Calculated properties

HfTi3MoS10 in P3m1, with the lattice vectors of HfTi3MoSe10 by HSE => theoretical band gap 0.00 eV
ZrGe (zirconium monogermanide) in Pnma, (110) facet by r²SCAN (remark: on (110), next to Ge and Zr) => E_ads(dissociated H2, adjacent fragments, r2SCAN) -0.53 eV